Calculated properties

At the r2SCAN level, Sn$_{2}$Pd$_{2}$Sr (C2/m) shows a stiffness coefficient c$_{11}$ of 101 GPa, a stiffness coefficient c$_{12}$ of 61.5 GPa, a stiffness coefficient c$_{13}$ of 52.4 GPa, a stiffness coefficient c$_{22}$ of 103 GPa, a stiffness coefficient c$_{23}$ of 51.2 GPa and a stiffness coefficient c$_{33}$ of 97.4 GPa.
At the HSEsol level, Co$_{2}$C (dicobalt carbide) (Pbcn) shows a theoretical band gap E$_{g}$ of 0.00 eV.
At the r2SCAN+rVV10 level, InY$_{6}$Si$_{2}$Se$_{3}$ (C2/m) shows a main component V$_{zz}$ of the EFG tensor at In of -22.0 ×10²¹ V/m², a η of the EFG at In of 0.23, a size of the In NMR quadrupolar coupling C$_{Q}$ of 411 MHz, a highest zero-field quadrupole resonance frequency of the In nuclei of 68.3 MHz, a main component V$_{zz}$ of the EFG tensor at Si of 1.49 ×10²¹ V/m² and a η of the EFG at Si of 0.38.
According to G0W0@r2SCAN, Hf$_{3}$ScN$_{4}$ (Pm-3m) has a hot-electron lifetime at 2 eV (G0W0) of 6.9 fs, a G0W0 electron inelastic mean free path at 2 eV of 6.1 nm, a G0W0 electron inelastic mean free path at 5 eV of 1.1 nm, a τ$_{h}$ at 2 eV (G₀W₀) of 6.9 fs and an inelastic scattering length of holes at 2 eV in the G0W0 approximation of 6.6 nm.
At the r2SCAN level, Sc2FeNiC (P4/mmm) shows a ħω_p of 3.37 eV, an rms Fermi velocity ⟨v_F²⟩^(1/2) of 3.10 ×10⁵ m/s, a ρ$_{0λ}$ product of 14.5 ×10⁻¹⁶ Ω m², a smallest intraband plasma frequency of 2.63 eV, a ħω_p (max) of 4.49 eV and a resistivity–mean free path product along the best axis of 8.82 ×10⁻¹⁶ Ω m².
At the r2SCAN level, IrPtSi2 (Pmc21) shows an Ir 5d projected DOS at the Fermi level (states/eV per Ir atom) of 0.14, a Pt 5d projected DOS at the Fermi level (states/eV per Pt atom) of 0.082 and a Si 3p projected DOS at the Fermi level (states/eV per Si atom) of 0.10.
At the HSE06 level, the (010) face of PtYbGe (Pnma) (8.7 Å film) shows a workfunction of 3.88 eV.
At the r2SCAN level, MgSr$_{3}$Ge$_{2}$O$_{8}$ (P-3m1) shows a stiffness coefficient c$_{11}$ of 173 GPa, a stiffness coefficient c$_{12}$ of 66.0 GPa, a stiffness coefficient c$_{13}$ of 42.0 GPa, a stiffness coefficient c$_{33}$ of 277 GPa, a stiffness coefficient c$_{44}$ of 49.9 GPa and a stiffness coefficient c$_{14}$ of -0.8 GPa.
According to r2SCAN+rVV10, Ba6Te5S (C2/m) (at 600 K) has a κ$_{lat}$ (a axis) of 1.7 W/(m·K), a phonon thermal conductivity along b of 1.5 W/(m·K) and a c-axis phonon thermal conductivity k$_{ph}$ of 1.7 W/(m·K).
According to r2SCAN, the (010) face of MgLi$_{2}$Br$_{4}$ (Cmmm) (Br termination above 2 Li, from the bulk band edges) has a surface electron affinity χ of 1.85 eV.
At the r2SCAN level, Hf2Ti2Cr3N7 (R3m) (at 12 GPa) shows a N(E) within ~0.4 eV of E$_{F}$ of 0.259 states/eV per atom, a spin polarisation near the Fermi level of -37.56 % and a largest local spin magnetic moment μ$_{spin}$ of 2.385 Bohr magnetons.
At the r2SCAN+rVV10 with HSE06 band edges level, a substitutional Al impurity at the Mg site in ordered MgSnAs$_{1.5}$P$_{0.5}$ (C2) shows a (+1/0) charge transition level above the VBM of 1.47 eV and a (+1/0) charge transition level below the CBM of 0.01 eV.
At the PBEsol level, a dilute Ge solute in W7Mo (Im-3m) shows a solution energy of Ge of 0.68 eV, an enthalpy of solution of Ge at saturation of 1.42 eV and a volume change per Ge solute atom of -1.3 Å^3.
At the the study of a defect (r2SCAN+rVV10, against HSE06's band edges) level, interstitial H in AgBiI4 (P4122) shows a defect formation enthalpy at mid-gap E$_{F}$ under the growth conditions most favourable to the defect of 1.89 eV and a H⁺ interstitial formation energy at the valence band edge of 0.44 eV.
At the r2SCAN+U level, SnMn$_{2}$Tl$_{3}$F$_{9}$ (P-3m1) shows an electron effective mass m$_{n}$* (density of states) of 1.5 m0, an effective density of states at the conduction band edge at 300 K of 4.5e+19 cm^-3, an energy offset of the next same-spin conduction band of 0.19 eV, a hole effective mass of 3.8 m0, a hole density-of-states effective mass of 5.0 m0 and a VB effective density of states at 300 K of 2.8e+20 cm^-3.
At the r2SCAN+rVV10 level, C$_{12}$H$_{14}$Cl$_{4}$N$_{2}$O$_{2}$U (P-1) shows a main component V$_{zz}$ of the EFG tensor at O of 0.27 ×10²¹ V/m², a η of the EFG at O of 0.25, a size of the O NMR quadrupolar coupling C$_{Q}$ of 0.167 MHz and a highest zero-field quadrupole resonance frequency of the O nuclei of 0.049 MHz.
At the HSE06 with spin–orbit coupling level, negative charge carriers (e⁻) in Bi$_{2}$SrO$_{6}$ (P-31m) shows a Seebeck coefficient at 300 K and a carrier concentration of 1e+18 cm⁻³ of -382 μV/K, a Seebeck coefficient at 300 K and a carrier concentration of 1e+19 cm⁻³ of -193 μV/K and a Seebeck coefficient at 300 K and a carrier concentration of 1e+20 cm⁻³ of -59 μV/K.
At the LAK level, GaB$_{2}$N$_{2}$As (Fmm2) (on the lattice of AlB2N2As) shows an average electron effective mass of 0.33 m0.
According to HSE06, the (100) surface of PtGeSe (Pca21) (ending in GeSe over Pt, from the bulk band edges) has a surface ionization energy of 5.70 eV.
According to r2SCAN, Al$_{10}$Ru$_{2}$Yb (Cmcm) has a theoretical electronic band gap E$_{g}$ with SOC included of 0.00 eV.
According to r2SCAN+rVV10, a cubic HoTl(110)/tetragonal TlSe(211) stack has a minimum distance across the interface d$_{min}$ of 2.67 Å and a dipole potential step across the interface of -0.512 eV.
At the r2SCAN+rVV10 level, Ba$_{4}$As$_{2}$Te (Cc) shows a bulk modulus K of 33 GPa.
According to HSE06, AlInSr$_{3}$O$_{6}$ (R-3c) has a theoretical band gap E$_{g}$ of 4.46 eV.
At the r2SCAN level, InVO$_{4}$ (indium vanadate) (I4$_{1}$/amd) shows an electron effective mass m$_{n}$* (density of states) of 4.2 m0, an effective density of states at the conduction band edge at 300 K of 2.1e+20 cm^-3, a ΔE to next CB of 0.58 eV, a hole effective mass of 3.9 m0, a hole density-of-states effective mass of 4.2 m0 and a VB effective density of states at 300 K of 2.2e+20 cm^-3.